Calculated properties

We ran r²SCAN+rVV10 on tetragonal thallium iodide (TlI) [I4/m] and found that its total magnetic moment is 0.00 μB per formula unit. We ran GAM on trigonal Bi3RuAl2O9 [P-3m1] (remark: another spin order may be lower) and found that its total magnetic moment is 1.02 μB per formula unit. When RbPaS3 [P63/mmc] is calculated with r²SCAN+rVV10, the total magnetic moment is 0.00 μB per formula unit. When monoclinic SrLaZnRuO6 [P21] is calculated with DFT (r2SCAN), the total magnetic moment is 0.00 μB per formula unit.